Calculated properties

Ti-Pd-Cu-Ga compound Ti2PdCuGa2 [P-6m2] / DFT-r2SCAN / lightness (L*) 77 / a* (CIELAB colour) 2 / colour coordinate b* 7 / C* (CIELAB color) 8
Ca2YbRuO6 (calcium ytterbium ruthenium oxide) [P21/c] / DFT-r2SCAN / size of the Ru NMR quadrupolar coupling CQ 13.7 MHz / highest zero-field quadrupole resonance frequency of the Ru nuclei 3.88 MHz